Simulation summary

formula & method & remark & hole barrier from the lower sheet into the upper [eV] \\
\hline
PtS2 on MoSi2N4 & r²SCAN+rVV10 with HSE06 band edges & this method failed a lab check: barrier for holes & 0.905 \\
Ca(OH)$_2$/SnSe$_2$ bilayer & r²SCAN+rVV10 with HSE06 band edges & this method failed a lab check: barrier for holes & -0.303 \\
MgPSe3 on GaTe & r²SCAN+rVV10 with HSE06 band edges & this method failed a lab check: barrier for holes & 0.989 \\
BiOCl/GaTe bilayer & r²SCAN+rVV10 with HSE06 band edges & this method failed a lab check: barrier for holes & 2.56 \\